DFT-r2SCAN run on monoclinic NpUSr2N6 (space group #12) finished: electronic density of states N(E_F) with SO coupling = 0.36 per eV per atom
DFT-r2SCAN run on orthorhombic CrW5 (space group #65) finished: electronic density of states N(E_F) with SO coupling = 0.44 per eV per atom, cohesive energy with SOC = 6.82 eV per atom
DFT-r2SCAN run on rhombohedral Al2Au4MgSr (space group #166) finished: electronic density of states N(E_F) with SO coupling = 0.32 per eV per atom
DFT-r2SCAN run on cubic Al2CrW (space group #216) finished: electronic density of states N(E_F) with SO coupling = 0.09 per eV per atom, cohesive energy with SOC = 4.57 eV per atom
DFT-r2SCAN run on Tm5Ir2 (space group C2/c) finished: electronic density of states N(E_F) with SO coupling = 0.74 per eV per atom
DFT-r2SCAN run on monoclinic Ir2Ho5O12 (space group #12) (remark: 4f levels left out) finished: electronic density of states N(E_F) with SO coupling = 0.08 per eV per atom
r2SCAN+rVV10 run on monoclinic Bi2PtSr2 (space group #12) finished: electronic density of states N(E_F) with SO coupling = 0.39 per eV per atom
DFT-r2SCAN run on hexagonal Ga3IrCo2Zr3 (space group #189) finished: electronic density of states N(E_F) with SO coupling = 0.60 per eV per atom
DFT-r2SCAN run on tetragonal GaIr2Mn2Ti2Ge (space group #115) finished: electronic density of states N(E_F) with SO coupling = 0.69 per eV per atom
DFT-r2SCAN run on Ti2RuIr (space group Fm-3m) finished: electronic density of states N(E_F) with SO coupling = 0.94 per eV per atom, cohesive energy with SOC = 6.31 eV per atom
DFT-r2SCAN run on cubic ZnPtPd6 (space group #225) finished: electronic density of states N(E_F) with SO coupling = 1.29 per eV per atom
DFT-r2SCAN run on hexagonal SnAlZr4N2 (space group #187) finished: electronic density of states N(E_F) with SO coupling = 0.38 per eV per atom
DFT-r2SCAN run on orthorhombic GaIr6Sc5 (space group #71) finished: electronic density of states N(E_F) with SO coupling = 0.08 per eV per atom
DFT-r2SCAN run on monoclinic W2Ca2N5 (space group #12) finished: electronic density of states N(E_F) with SO coupling = 0.15 per eV per atom, cohesive energy with SOC = 5.74 eV per atom
DFT-r2SCAN run on monoclinic Ta2Zr2C3 (space group #12) finished: electronic density of states N(E_F) with SO coupling = 0.30 per eV per atom, cohesive energy with SOC = 7.87 eV per atom
DFT-r2SCAN run on orthorhombic In4IrRhY2 (space group #38) finished: electronic density of states N(E_F) with SO coupling = 0.54 per eV per atom
r2SCAN+rVV10 run on tetragonal SnAg4Te5 (space group #87) finished: electronic density of states N(E_F) with SO coupling = 0.50 per eV per atom
DFT-r2SCAN run on hexagonal Al3Pd2IrHf3 (space group #189) finished: electronic density of states N(E_F) with SO coupling = 0.55 per eV per atom
DFT-r2SCAN run on WFeB2 (space group Pnma) finished: electronic density of states N(E_F) with SO coupling = 0.39 per eV per atom, cohesive energy with SOC = 6.38 eV per atom
DFT-r2SCAN run on tetragonal Pt9FeMn2 (space group #123) finished: electronic density of states N(E_F) with SO coupling = 0.67 per eV per atom, cohesive energy with SOC = 5.21 eV per atom
DFT-r2SCAN run on La3Ir4P4 (space group Immm) finished: electronic density of states N(E_F) with SO coupling = 0.31 per eV per atom, cohesive energy with SOC = 5.83 eV per atom
r2SCAN+rVV10 run on monoclinic ZrTe2S (space group #11) finished: electronic density of states N(E_F) with SO coupling = 0.18 per eV per atom
r2SCAN+rVV10 run on CoIrTe4 (space group P2/m) finished: electronic density of states N(E_F) with SO coupling = 0.51 per eV per atom
DFT-r2SCAN run on hexagonal NiLaSb (space group #187) finished: electronic density of states N(E_F) with SO coupling = 0.54 per eV per atom
r2SCAN+rVV10 run on orthorhombic Zn5Rb2Sb4 (space group #63) finished: electronic density of states N(E_F) with SO coupling = 0.02 per eV per atom
DFT-r2SCAN run on monoclinic Pb2Au2Rb (space group #12) finished: electronic density of states N(E_F) with SO coupling = 0.32 per eV per atom
DFT-r2SCAN run on orthorhombic Al5IrNiSr (space group #44) finished: electronic density of states N(E_F) with SO coupling = 0.39 per eV per atom
DFT-r2SCAN run on Ca2Pt3AgGa4 (space group P-4m2) finished: electronic density of states N(E_F) with SO coupling = 0.49 per eV per atom
DFT-r2SCAN run on cubic SnPdNiHf (space group #216) finished: electronic density of states N(E_F) with SO coupling = 0.43 per eV per atom
DFT-r2SCAN run on tetragonal Fe2MnTaC (space group #123) finished: electronic density of states N(E_F) with SO coupling = 0.41 per eV per atom, cohesive energy with SOC = 5.46 eV per atom
r2SCAN+rVV10 run on orthorhombic PdYBaTe3 (space group #63) finished: electronic density of states N(E_F) with SO coupling = 0.54 per eV per atom
DFT-r2SCAN run on tetragonal Cu2Y2Sb (space group #127) finished: electronic density of states N(E_F) with SO coupling = 0.54 per eV per atom